r2SCAN+rVV10 run on Ag2Cu2O2(SeO3) (space group P21/m) finished: calculated direct gap Eg^dir = 1.27 eV